Computed values

DFT (PBE) predicts that C1 Nb2 Zr1 in P6_3/mmc, no. 194 has a volume of the unit cell (8 atoms) of 131.1 Å³.

SevenNet-l3i5 (machine-learned potential) gives Cd1 F6 Ir1 in R-3, no. 148 a conventional cell volume (hexagonal axes) of 385.7 Å³ and a number of atoms in the cell of 24.

MACE-MPA-0 (machine-learned potential) predicts that Cr1 Hf2 N5 Ti2 in Imm2, no. 44 has a unit cell volume (Z = 2) of 206.2 Å³ and a volume per atom of 10.31 Å³.

PET-OMAD-S (machine-learned potential) predicts that HgS in P3121 has a unit-cell volume of 122.3 Å³ and a number of atoms in the cell of 6.

r2SCAN meta-GGA predicts that Ba1 Hf2 O7 Zr1 in C2, no. 5 has a unit cell volume (Z = 2) of 292.2 Å³ and a volume per atom of 13.28 Å³.

r²SCAN+rVV10 gives orthorhombic KMgCl3 a unit-cell volume (Z = 4) of 468.2 Å³.

DFT (PBEsol) gives Al2 In3 P5 in R-3m, no. 166 a unit cell volume (hexagonal axes) of 557.0 Å³, a number of formula units Z of 3 and a volume per atom of 18.57 Å³.

DFT (PBE) predicts that O3 Sr1 Ti1 in Amm2, no. 38 has a unit cell volume of 123.0 Å³ and a number of atoms in the cell of 10.